cubic boron nitride (BN) (space group F4̄3m, cubic) | GFN1-xTB (tight binding) | unit cell volume: 47.12 Å³ | number of atoms in the cell: 8
La7AsCl12 (space group R-3) | r2SCAN+rVV10 | unit cell volume (hexagonal axes): 1874 Å³ | number of atoms in the cell: 60
monoclinic GaScS₃ (space group P2₁/m, monoclinic) | PET-OMat-S+D3(BJ) (machine-learned potential) | unit cell volume: 220.7 Å³ | number of atoms in the cell: 10
orthorhombic Ti₂ScKO₆ (space group Imm2, orthorhombic) | DFT-PBEsol | unit cell volume (20 atoms): 219.6 Å³
NbNiCo4 (space group F-43m) | DFT-r2SCAN | unit cell volume: 287.8 Å³ | number of atoms in the cell: 24
trigonal ordered Mg₀.₂₅Cd₀.₅Hg₀.₂₅Se (space group P3m1, trigonal) | PET-MAD-S 1.6+D3(BJ) (machine-learned potential) | unit cell volume (8 atoms): 223.7 Å³
tetragonal IrRu₂Ti₃ (space group P4/mmm, tetragonal) | DFT-r2SCAN | unit cell volume (6 atoms): 87.59 Å³ | volume per atom: 14.60 Å³
orthorhombic MgB₂C (space group Amm2, orthorhombic) | DFT-r2SCAN | unit cell volume (Z = 4): 151.8 Å³
tetragonal CoFeNb₂Zr₂ (space group P42₁2, tetragonal) | PET-OMat-S (machine-learned potential) | unit cell volume: 203.9 Å³ | number of formula units Z: 2
tetragonal TaTiGe₂ (space group P4/mmm, tetragonal) | DFT-PBEsol | unit cell volume: 63.47 Å³ | number of formula units Z: 1
trigonal GaAl₂As₂Bi (space group P3m1, trigonal) | DFT-PBEsol | unit cell volume: 153.8 Å³ | number of formula units Z: 1
tetragonal MgCuLiGeTe₄ (space group I4̄, tetragonal) | DFT-r2SCAN | unit cell volume: 477.3 Å³ | number of atoms in the cell: 16
triclinic Sc₄Y₂As₃Te₃ (space group P1̄, triclinic) | DFT-PBEsol | unit cell volume: 280.9 Å³ | number of atoms in the cell: 12 | volume per atom: 23.40 Å³
trigonal ordered Cd₂PbSe₀.₅S₂.₅ (space group P3m1, trigonal) | DFT (LDA) | unit cell volume (12 atoms): 329.5 Å³
hexagonal ordered Ta₀.₅Nb₀.₅C (space group P6̄m2, hexagonal) | PET-OMAD-S (machine-learned potential) | unit cell volume (8 atoms): 89.56 Å³
cubic InWCl₆ (space group F4̄3m, cubic) | DFT-r2SCAN | unit cell volume (32 atoms): 930.7 Å³